SevenNet-0 (machine-learned potential) gives the calcium gold copper phosphide Ca2AuCuP2 (P-6m2) a formation energy of -0.88 eV/atom.
r²SCAN+rVV10 predicts that Ag2BiGeO5 (P2_1/c) has a formation energy of -1.02 eV/atom.
DFT-PBEsol gives YInSiGeO7 (P1) a formation energy of -2.48 eV/atom.
r²SCAN+rVV10 predicts that Y6ZnSe4 (Cmcm) has a formation energy of -1.57 eV/atom.
DFT-r2SCAN predicts that AgNb3S6 (P63/mcm) has a formation energy of -1.12 eV/atom.
DFT-r2SCAN gives La2Rh2Pd2BiSbAs2 (P4mm) (1/1 superlattice) a formation energy of -1.00 eV/atom.
DFT-PBEsol predicts that BaCa4Cd (P4/mmm) has a formation energy of -0.10 eV/atom.
DFT (LDA) predicts that the barium calcium zinc oxide BaCa2ZnO4 (Cmmm) has a formation energy of -2.75 eV/atom.